{"formula": "orthorhombic ScAlN2(010) [wurtzite (10-10)] grown on cubic Si(100), coincidence cell 4", "xc": "r2SCAN+rVV10", "shortest distance across [Å]": 1.79, "interface dipole [eV]": -2.96}
{"formula": "tetragonal Hf2Si(101) grown on cubic AlAs(110)", "xc": "r2SCAN+rVV10", "shortest distance across [Å]": 2.50, "interface dipole [eV]": -1.24}
{"formula": "tetragonal Bi2OS2(001) grown on cubic Cu3NbSe4(100)", "xc": "r2SCAN+rVV10", "shortest distance across [Å]": 2.20}
{"formula": "L12 NbIr3(100) grown on tetragonal SrS2(001)", "xc": "r2SCAN+rVV10", "shortest distance across [Å]": 2.33, "interface dipole [eV]": 0.11}
{"formula": "P63/mmc Ti(10-10) on P-4m2 Si3Ge(210) [diamond structure (310)]", "xc": "r2SCAN+rVV10", "shortest distance across [Å]": 2.42, "interface dipole [eV]": -0.62}
{"formula": "hexagonal BN(0001) grown on orthorhombic PdP2O6(010), coincidence cell 2", "xc": "r2SCAN+rVV10", "shortest distance across [Å]": 2.73}
{"formula": "hexagonal MoN(11-20) grown on trigonal GeO2(10-10)", "xc": "r2SCAN+rVV10", "shortest distance across [Å]": 1.88}
{"formula": "fcc Ag(111) grown on rhombohedral Ba3Nb2O8(0001)", "xc": "r2SCAN+rVV10", "shortest distance across [Å]": 3.16, "interface dipole [eV]": 1.48}
{"formula": "bcc Mo(110) grown on SiC(110) (F-43m)", "xc": "r2SCAN+rVV10", "shortest distance across [Å]": 2.28, "interface dipole [eV]": -0.01}
{"formula": "monoclinic MoO2(010) grown on tetragonal MgF2(101)", "xc": "r2SCAN+rVV10", "shortest distance across [Å]": 1.96, "interface dipole [eV]": 1.30}
{"formula": "I4/mmm Sm2O2Te(103) on Fd-3m C(100)", "xc": "r2SCAN+rVV10", "shortest distance across [Å]": 1.40}
{"formula": "Imm2 Cu2SnTe3(101) on Fm-3m HfO2(111)", "xc": "r2SCAN+rVV10", "shortest distance across [Å]": 2.04, "interface dipole [eV]": 0.0462}